* tetragonal BiLa4S7 (P-4m2): HSE06 hybrid DFT unit-cell volume (Z = 1) 287.2 Å³
* orthorhombic Au3Ba6SbAs2 (Immm): GGA-PBEsol conventional cell volume (Z = 2) 745.1 Å³
* K4Mg2SnSi (Amm2): mBEEF cell volume V 589.9 Å³, number of formula units Z 2
* tetragonal CrZn2S4 (I-42m): r²SCAN+rVV10 volume of the conventional unit cell (Z = 2) 303.5 Å³, volume per atom 21.68 Å³